hybrid DFT (HSE06) predicts that MnFeAl4 (P4/mmm, tetragonal) has a unit cell volume (Z = 1) of 76.71 Å³.

hybrid DFT (HSE06) predicts that SrBON (R3c, rhombohedral) has a unit cell volume (hexagonal axes) of 930.2 Å³ and a number of formula units Z of 18.

GFN1-xTB (tight binding) gives W2S3Se (Pmn2_1, orthorhombic) (remark: doubtful: it relaxed to a cell whose proportions differ from the given one's by over 8%) a unit cell volume of 209.1 Å³ and a number of formula units Z of 2.

DFT (r2SCAN) predicts that BaV6Se8 (R-3, rhombohedral) has a unit-cell volume (hexagonal axes, 45 atoms) of 991.4 Å³.

r²SCAN+rVV10 predicts that In4TeSe3 (P3m1, trigonal) has a unit cell volume (8 atoms) of 247.3 Å³.

DFT (r2SCAN) gives Ba2Pt3NbO12 (C2) a volume of the unit cell (Z = 2) of 522.7 Å³.

PET-MAD-S 1.6+D3(BJ) (machine-learned potential) predicts that HgPSe3 (C2/m) has a unit cell volume of 506.0 Å³ and a number of formula units Z of 4.

DFT (r2SCAN) gives half-Heusler LiInSn a cell volume V (Z = 4) of 303.7 Å³.

r²SCAN+rVV10 predicts that Cs2Ho2PuSe6 (C2/m, monoclinic) has a volume of the unit cell of 749.8 Å³, a number of formula units Z of 2 and a volume per atom of 34.08 Å³.

DFT (PBEsol) gives BaCa(CO3)2 (R-3, rhombohedral) a cell volume (hexagonal axes) of 420.3 Å³, a number of atoms in the cell of 30 and a volume per atom of 14.01 Å³.

r²SCAN+U predicts that Ba2FeInO5 (Imma, orthorhombic) has a unit-cell volume of 572.0 Å³ and a number of atoms in the cell of 36.

MACE-MPA-0 (machine-learned potential) predicts that Na3LiO2 (Pn-3m) has a unit cell volume of 159.8 Å³, a number of formula units Z of 2 and a volume per atom of 13.32 Å³.